First-principles data

We ran PBE0 on Li3Sb (space group Fm-3m) (+3% biaxial strain in the (001) plane) and found that its theoretical E_gap is 1.5 eV. When unstrained Li3Sb (β, Fm-3m) is measured, the band gap is 1.25 eV.